Compound; Symmetry; Functional; Computed band gap once filled with H [eV]
tetragonal Lu2Cu2In; P4/mbm; r²SCAN; 0.00